Computed values

## Lu4N2Se3 [C2/m]
r²SCAN+rVV10 results
hole effective mass in the heaviest direction: 4.23 m0
energy separation between the highest and second-highest valence bands at the VBM k-point: 0.99 eV
minimum CB to CB+1 separation ΔE_min around the CBM: 1.03 eV
minimum splitting between the top two valence bands near the VBM: 0.46 eV
electron DOS effective mass m*_DOS (limited): 1.27 m0

## YCu3Te3 [R-3]
r²SCAN+rVV10 results
hole effective mass in the heaviest direction: 0.64 m0
energy separation between the highest and second-highest valence bands at the VBM k-point: 0.00 eV
minimum CB to CB+1 separation ΔE_min around the CBM: 0.18 eV
minimum splitting between the top two valence bands near the VBM: 0.00 eV
electron DOS effective mass m*_DOS (limited): 1.93 m0

## zinc oxide
r2SCAN results
hole effective mass in the heaviest direction: 2.68 m0
energy separation between the highest and second-highest valence bands at the VBM k-point: 0.00 eV
minimum CB to CB+1 separation ΔE_min around the CBM: 4.51 eV
minimum splitting between the top two valence bands near the VBM: 0.00 eV
measured: hole mass 0.59 m_e (wurtzite)

## gold(I) iodide [I41/amd, no. 141]
r²SCAN+rVV10 results
hole effective mass in the heaviest direction: 0.79 m0
energy separation between the highest and second-highest valence bands at the VBM k-point: 0.00 eV
minimum CB to CB+1 separation ΔE_min around the CBM: 0.61 eV
minimum splitting between the top two valence bands near the VBM: 0.00 eV
highest conduction- or valence-band effective mass m* in any direction: 0.79 m0
max(m*_DOS,e, m*_DOS,h): 1.23 m0

## Ba8HfSn7O24 [R-3m]
r2SCAN results
hole effective mass in the heaviest direction: 2.43 m0
energy separation between the highest and second-highest valence bands at the VBM k-point: 0.00 eV
minimum CB to CB+1 separation ΔE_min around the CBM: 0.87 eV
minimum splitting between the top two valence bands near the VBM: 0.00 eV
splitting between the spin-up and spin-down conduction band minima: 0.00 eV
abs(Ev↑ − Ev↓): 0.00 eV

## Ba2HfS4 [I4/mmm, no. 139]
a calculation of effective masses (r²SCAN on HSE06's structure, without spin-orbit coupling) results
hole effective mass in the heaviest direction: 1.76 m0
energy separation between the highest and second-highest valence bands at the VBM k-point: 0.19 eV
minimum CB to CB+1 separation ΔE_min around the CBM: 0.93 eV
minimum splitting between the top two valence bands near the VBM: 0.12 eV
larger of the average electron and hole effective masses in r2SCAN: 1.03 m0

## chromium sulfide bromide [Pmmn, no. 59]
r2SCAN results
hole effective mass in the heaviest direction: 3.09 m0
energy separation between the highest and second-highest valence bands at the VBM k-point: 0.32 eV
minimum CB to CB+1 separation ΔE_min around the CBM: 0.00 eV
minimum splitting between the top two valence bands near the VBM: 0.14 eV

## Rb2Sn2O3 [C2/c, no. 15]
r²SCAN+rVV10 results
hole effective mass in the heaviest direction: 0.33 m0
energy separation between the highest and second-highest valence bands at the VBM k-point: 0.97 eV
minimum CB to CB+1 separation ΔE_min around the CBM: 0.37 eV
minimum splitting between the top two valence bands near the VBM: 0.85 eV
max(⟨me*⟩, ⟨mh*⟩): 0.36 m0

## sodium cuprate(III) [C2/m, no. 12]
r2SCAN results
hole effective mass in the heaviest direction: 19.13 m0
hole density-of-states effective mass: 5.50 m0
energy separation between the highest and second-highest valence bands at the VBM k-point: 1.47 eV
minimum splitting between the top two valence bands near the VBM: 0.88 eV

## Ba2Cd(BO3)2 [C2/m]
r2SCAN results
hole effective mass in the heaviest direction: 8.87 m0
energy separation between the highest and second-highest valence bands at the VBM k-point: 0.23 eV
minimum CB to CB+1 separation ΔE_min around the CBM: 1.01 eV
minimum splitting between the top two valence bands near the VBM: 0.09 eV

## ordered TlI0.5Br0.5 [Pmma, no. 51]
r²SCAN+rVV10 results
remark: or more
hole effective mass in the heaviest direction: 50 m0

## thallium(I) chloride [Fm-3m, no. 225]
r2SCAN results
hole effective mass in the heaviest direction: 0.512 m0
energy separation between the highest and second-highest valence bands at the VBM k-point: 1.80 eV
max(⟨me*⟩, ⟨mh*⟩): 0.51 m0
ratio of the larger to the smaller of the average electron and hole effective masses: 1.39
measured: TlCl (CsCl structure, Pm-3m): hole mass 0.98 m_e (along perpendicular, polaron mass, X point)

## ThMg2Ge2 [P-3m1, no. 164]
r²SCAN+rVV10 results
hole effective mass in the heaviest direction: 0.51 m0
energy separation between the highest and second-highest valence bands at the VBM k-point: 0.00 eV
minimum CB to CB+1 separation ΔE_min around the CBM: 1.02 eV
minimum splitting between the top two valence bands near the VBM: 0.00 eV
max(⟨me*⟩, ⟨mh*⟩): 0.45 m0
electron–hole directional contrast: 1.0

## α-cesium antimony chloride [P-3m1, no. 164]
r²SCAN+rVV10 results
hole effective mass in the heaviest direction: 1.45 m0
energy separation between the highest and second-highest valence bands at the VBM k-point: 2.18 eV
minimum CB to CB+1 separation ΔE_min around the CBM: 0.00 eV
minimum splitting between the top two valence bands near the VBM: 1.95 eV
highest conduction- or valence-band effective mass m* in any direction: 1.45 m0
max(m*_DOS,e, m*_DOS,h): 2.58 m0

## thallium indium disulfide [R-3m, no. 166]
r2SCAN results
hole effective mass in the heaviest direction: 1.95 m0
energy separation between the highest and second-highest valence bands at the VBM k-point: 1.14 eV
minimum CB to CB+1 separation ΔE_min around the CBM: 1.33 eV
minimum splitting between the top two valence bands near the VBM: 0.94 eV

## KNaCdO2 [C2/c]
r2SCAN results
hole effective mass in the heaviest direction: 4.52 m0
energy separation between the highest and second-highest valence bands at the VBM k-point: 0.22 eV
minimum CB to CB+1 separation ΔE_min around the CBM: 3.36 eV
minimum splitting between the top two valence bands near the VBM: 0.14 eV
splitting between the spin-up and spin-down conduction band minima: 0.00 eV
abs(Ev↑ − Ev↓): 0.00 eV

## NaSbO3 [R-3c]
r2SCAN results
hole effective mass in the heaviest direction: 4.28 m0
energy separation between the highest and second-highest valence bands at the VBM k-point: 0.00 eV
minimum vertical separation between the two lowest conduction bands near the CBM: 5.00 eV
minimum splitting between the top two valence bands near the VBM: 0.00 eV

## CaIn2O4 [Cm]
r2SCAN results
hole effective mass in the heaviest direction: 7.955 m0
energy separation between the highest and second-highest valence bands at the VBM k-point: 0.28 eV

## indium selenide chloride [P3m1, no. 156]
r²SCAN+rVV10 results
hole effective mass in the heaviest direction: 2.35 m0
energy separation between the highest and second-highest valence bands at the VBM k-point: 0.00 eV
minimum CB to CB+1 separation ΔE_min around the CBM: 3.48 eV
minimum splitting between the top two valence bands near the VBM: 0.00 eV
average in-plane electron effective mass: 0.19 m0

## Zr3Rh2IrBi3 [P3m1]
r²SCAN+rVV10 results
hole effective mass in the heaviest direction: 0.59 m0
energy separation between the highest and second-highest valence bands at the VBM k-point: 0.01 eV
minimum CB to CB+1 separation ΔE_min around the CBM: 0.58 eV
minimum splitting between the top two valence bands near the VBM: 0.00 eV
max(⟨me*⟩, ⟨mh*⟩): 0.55 m0

## MgMn2As2 [P-3m1, no. 164]
r²SCAN+rVV10 results
hole effective mass in the heaviest direction: 1.72 m0
energy separation between the highest and second-highest valence bands at the VBM k-point: 0.19 eV
minimum CB to CB+1 separation ΔE_min around the CBM: 0.09 eV
minimum splitting between the top two valence bands near the VBM: 0.10 eV

## NaZnP [P4/nmm, no. 129]
r2SCAN results
hole effective mass in the heaviest direction: 2.74 m0
energy separation between the highest and second-highest valence bands at the VBM k-point: 0.00 eV
minimum CB to CB+1 separation ΔE_min around the CBM: 0.47 eV
minimum splitting between the top two valence bands near the VBM: 0.00 eV
max(⟨me*⟩, ⟨mh*⟩): 0.45 m0

## Sr2GaNbO6 [R-3m]
r²SCAN+rVV10 results
hole effective mass in the heaviest direction: 36.08 m0
energy separation between the highest and second-highest valence bands at the VBM k-point: 0.07 eV
minimum CB to CB+1 separation ΔE_min around the CBM: 0.14 eV
minimum splitting between the top two valence bands near the VBM: 0.02 eV
splitting between the spin-up and spin-down conduction band minima: 0.00 eV
abs(Ev↑ − Ev↓): 0.00 eV

## PbSnS2 [P21]
r²SCAN+rVV10 results
hole effective mass in the heaviest direction: 1.05 m0
energy separation between the highest and second-highest valence bands at the VBM k-point: 1.03 eV
minimum CB to CB+1 separation ΔE_min around the CBM: 0.07 eV
minimum splitting between the top two valence bands near the VBM: 0.85 eV
highest conduction- or valence-band effective mass m* in any direction: 1.05 m0